Calculated properties

According to PBEsol, Ti5Co6Zn (Immm) has a unit-cell volume (24 atoms) of 298.3 Å³. At the r²SCAN level, Sc6Ni5Rh (Cmmm) shows a unit-cell volume of 378.5 Å³ and a number of atoms in the cell of 24. At the rev-vdW-DF2 level, AlBe (P6̄m2) shows a unit-cell volume of 25.64 Å³, a number of atoms in the cell of 2 and a volume per atom of 12.82 Å³. According to rVV10, BiIn₄Sb₃ (I4mm) has a unit-cell volume (16 atoms) of 493.3 Å³.